First-principles data

At the DFT (LDA) level, the Mo_Se^{0} defect (next to 2 Mo and 1 W) in WMoS2Se2 (space group Pmm2) (calculated in a cell of 24 atoms) shows a calculated gap between the highest occupied and lowest unoccupied levels of 0.000 eV.
According to DFT (r2SCAN), PdRhVS4 (space group Imma) has a N_4d(E_F) of Pd in states/(eV·Pd atom) of 0.98, a N_4d(E_F) of Rh in states/(eV·Rh atom) of 0.76, a N_3d(E_F) of V in states/(eV·V atom) of 0.96 and a N_3p(E_F) of S in states/(eV·S atom) of 0.47.
At the DFT (r2SCAN) level, Rh2ZnIn2 (space group Immm) shows a distance between the nearest rhodium and zinc atoms of 2.49 angstrom and a distance between the nearest rhodium and indium atoms of 2.75 angstrom.
At the N12 level, Sr6AlFeO2 (space group Fm-3m) shows a magnetization M of 0.2 Bohr magnetons per atom.
According to DFT (r2SCAN), C15 TiCo2 (space group Fd-3m) has a DOS(E_F) of 0.72 per eV per atom.
According to hybrid DFT (HSE06), the v_O defect in Zn2BeO3 (space group Imm2) (site 2b, x/a = 0, y/b = 0.5, z/c = 0.3) (remark: further charges may be stable) has a transition level ε(2+/+) measured from the VBM of 2.10 eV, a transition level ε(2+/+) measured down from the CBM of 1.47 eV, a transition level ε(+/0) measured from the VBM of 2.16 eV and a transition level ε(+/0) measured down from the CBM of 1.41 eV.
At the r2SCAN+D3(BJ) level, Bi4Sb2Se3 (space group P-3m1) shows a lowest zone-center optical phonon frequency (negative if imaginary) of -35.69 cm⁻¹.
According to rSCAN, TaW3Mo4 (space group Pmmm) has a mean density of states in a window of roughly ±0.2 eV centred on E_F of 0.495 states/eV per atom.